DFT results

BiSbSe3 (C2) by PBE => volume of the conventional unit cell 613.3 Å³, number of atoms in the cell 20
tetragonal SbTe4Y5 (I4/mmm) by r2SCAN => volume of the conventional unit cell 591.4 Å³, number of atoms in the cell 20
cubic HfIr2Mg (Fm-3m) by PBEsol => volume of the conventional unit cell 252.6 Å³, number of formula units Z 4
orthorhombic C2GeSi3 (Imm2) by PBEsol => volume of the conventional unit cell (12 atoms) 157.2 Å³